With DFT (PBEsol), we obtain for a niobium dopant on a vanadium site (Nb_{V}) (site 2 of 3) in Ba₅V₅O₁₄ (space group P3̄m1, No. 164) (1 in 5) a near-Fermi-level density of states (DOS, window half-width ≈ 0.4 eV) of 0.384 states/eV per atom, a degree of spin polarisation around E_F of 52.76 %, a total spin moment m_s of the cell of 4.95 μ_B and a maximum local spin moment of 1.355 μ_B.

Calculations on SrPdAs (space group Cmcm, No. 63) with optPBE-vdW (remark: doubtful) yield a near-Fermi-level density of states (DOS, window half-width ≈ 0.4 eV) of 0.657 states/eV per atom.

With r2SCAN+rVV10, we obtain for W₂Mo₂CrN₅ (space group P3m1, No. 156) a near-Fermi-level density of states (DOS, window half-width ≈ 0.4 eV) of 0.651 states/eV per atom.

Calculations on Hf4ZrS9Te (space group P3m1) (+3% uniaxial strain along [11-20], other dimensions held) with r2SCAN+SOC yield a near-Fermi-level density of states (DOS, window half-width ≈ 0.4 eV) of 0.188 states/eV per atom.

With hybrid DFT (HSE06), we obtain for Zr₂TiCrS₈ (space group P3̄m1, No. 164) (on the lattice of Zr2TiTaS8) a near-Fermi-level density of states (DOS, window half-width ≈ 0.4 eV) of 0.123 states/eV per atom, a degree of spin polarisation around E_F of 54.72 % and a maximum local spin moment of 3.060 μ_B.

Calculations on MgLaYAl (space group P-43m) with DFT (PBEsol) yield a near-Fermi-level density of states (DOS, window half-width ≈ 0.4 eV) of 0.780 states/eV per atom, a VRH shear modulus G of 27.99 GPa, an E_Hill of 70.34 GPa, a maximum phonon frequency at Γ (simulation cell) of 241.8 cm⁻¹, a ΔE vs. F4̄3m order of 17.16 meV per atom and a ν_H of 0.257.

Calculations on a neutral nickel monovacancy (V_{Ni}) (next to 4 Cu and 8 Ni) in Ni₃Cu₄ (space group I4/mmm, No. 139) (35-atom cell) with BEEF-vdW yield a near-Fermi-level density of states (DOS, window half-width ≈ 0.4 eV) of 0.927 states/eV per atom and a maximum local spin moment of 0.425 μ_B.

Calculations on a neutral silicon monovacancy (V_{Si}) (next to 6 Hf and 3 Ti) in HfTiSi (space group P31m, No. 157) (27-atom cell) with DFT (PBEsol) yield a near-Fermi-level density of states (DOS, window half-width ≈ 0.4 eV) of 0.736 states/eV per atom.

With HISS, we obtain for a neutral Ta vacancy in Ta2NbIr (space group P42/mmc) (32-atom cell) a near-Fermi-level density of states (DOS, window half-width ≈ 0.4 eV) of 0.435 states/eV per atom.

With DFT (r2SCAN), we obtain for a palladium dopant on a nickel site (Pd_{Ni}) in TaNbNi (space group Fmmm, No. 69) (1 in 12) a near-Fermi-level density of states (DOS, window half-width ≈ 0.4 eV) of 0.908 states/eV per atom.

With SCAN, we obtain for a neutral manganese-on-nitrogen antisite defect (Mn_{N}) in Mn₆N (space group C2/m, No. 12) (28-atom cell) a near-Fermi-level density of states (DOS, window half-width ≈ 0.4 eV) of 1.066 states/eV per atom.

With DFT (PBEsol), we obtain for Ba₃SrFe₂Se₉ (space group P3m1, No. 156) (remark: not the ground state) a near-Fermi-level density of states (DOS, window half-width ≈ 0.4 eV) of 0.693 states/eV per atom and a maximum local spin moment of 2.753 μ_B.

With DFT (LDA), we obtain for Na on the Sc site in CrB-type scandium monosilicide (1 in every 14 substituted) a near-Fermi-level density of states (DOS, window half-width ≈ 0.4 eV) of 0.538 states/eV per atom.

With hybrid DFT (HSE06), we obtain for In₄Co₄BiSb₃ (space group P4̄3m, No. 215) (+2% uniaxial strain along [110]) a near-Fermi-level density of states (DOS, window half-width ≈ 0.4 eV) of 0.537 states/eV per atom, an E_strain of 1.212 meV per atom and a uniaxial stress σ (positive in tension) of 1.211 GPa.

With DFT (PBEsol), we obtain for a neutral In vacancy (next to 3 Cu, 6 In and 2 Ni) in NiCuIn3 (space group P3m1) (30-atom cell) (remark: doubtful) a near-Fermi-level density of states (DOS, window half-width ≈ 0.4 eV) of 0.312 states/eV per atom.

With DFT (LDA), we obtain for a germanium dopant on a tin site (Ge_{Sn}) in La₄SnSb₂ (space group I4̄2d, No. 122) (1 in 4) a near-Fermi-level density of states (DOS, window half-width ≈ 0.4 eV) of 0.833 states/eV per atom.

With DFT (r2SCAN), we obtain for Ba₄Pt₂ZnCuSb₄ (space group Imm2, No. 44) (-2% uniaxial strain along [001]) a near-Fermi-level density of states (DOS, window half-width ≈ 0.4 eV) of 0.221 states/eV per atom, an E_strain of 3.445 meV per atom and a uniaxial stress σ (positive in tension) of -1.894 GPa.

With hybrid DFT (HSE06), we obtain for a neutral zirconium monovacancy (V_{Zr}) in ordered Hf₀.₅Zr₀.₅Ni₂ (space group F4̄3m, No. 216) (24-atom cell) a near-Fermi-level density of states (DOS, window half-width ≈ 0.4 eV) of 0.538 states/eV per atom.

Calculations on Cr₃Mo₃Si₂ (space group R3̄, No. 148) (at 5 GPa) with DFT (r2SCAN) yield a near-Fermi-level density of states (DOS, window half-width ≈ 0.4 eV) of 0.576 states/eV per atom.

With MS1, we obtain for MnNi₃TeSe₃ (space group R3m, No. 160) a near-Fermi-level density of states (DOS, window half-width ≈ 0.4 eV) of 0.616 states/eV per atom.

With DFT (PBEsol), we obtain for SnGe₂SeTeS (space group Cm, No. 8) a near-Fermi-level density of states (DOS, window half-width ≈ 0.4 eV) of 0.089 states/eV per atom and a maximum phonon frequency at Γ (simulation cell) of 260.9 cm⁻¹.

With HSE06+D3(BJ), we obtain for a bromine dopant on a tellurium site (Br_{Te}) (site 3 of 3) in ZrTe₃ (space group P2₁/m, No. 11) (1 in 24) (remark: doubtful) a near-Fermi-level density of states (DOS, window half-width ≈ 0.4 eV) of 0.199 states/eV per atom.

With OFR2, we obtain for ScTiCuAl₃ (space group P6̄m2, No. 187) (2 + 2 superlattice) a near-Fermi-level density of states (DOS, window half-width ≈ 0.4 eV) of 0.574 states/eV per atom.

With DFT (PBEsol), we obtain for Fe₃Si (space group P4/mmm, No. 123) a near-Fermi-level density of states (DOS, window half-width ≈ 0.4 eV) of 0.843 states/eV per atom, a degree of spin polarisation around E_F of 18.68 % and a maximum local spin moment of 2.313 μ_B. In experiments on Fe3Si (Cu2MnAl type, Fm-3m), the ordered moment is 2.15 μB (for Fe, Fe II site).